- orthorhombic BaCu2S2: r2SCAN, harmonic, at constant volume C_V(298 K) from r2SCAN harmonic phonons 118.0 J/(mol K)
- sodalite-type Al6Ca4O13: r2SCAN, harmonic, at constant volume C_V(298 K) from r2SCAN harmonic phonons 398 J/(mol K)
- orthorhombic N5ScTi4 (Immm, #71): r2SCAN, harmonic, at constant volume C_V(298 K) from r2SCAN harmonic phonons 183 J/(mol K)
- tetragonal BaCu6P2 (P4/mmm, #123): r2SCAN, harmonic, at constant volume C_V(298 K) from r2SCAN harmonic phonons 210.6 J/(mol K)